compound, space group, system, theory, result
AlB2PAs2, "Imm2, no. 44", +2% uniaxial strain parallel to [010], PBEsol, "E(ε) − E(0) 4.015 meV atom⁻¹; σ (uniaxial, tension positive) 4.112 GPa"
GaMoO4F, "P4/nmm, no. 129", n-type carriers, HSE06 + SOC, thermoelectric power (TEP) at 300 K with doping of 1e+18 per cubic centimetre -629 uV/K; thermoelectric power (TEP) at 300 K with doping of 1e+19 per cubic centimetre -431 uV/K; thermoelectric power (TEP) at 300 K with doping of 1e+20 per cubic centimetre -238 uV/K; thermoelectric power (TEP) at 300 K with doping of 1e+21 per cubic centimetre -76 uV/K